r²SCAN predicts that MnGa2S4 (space group Pm) has a mean spins with what they induce (Mn) of 4.92 μB.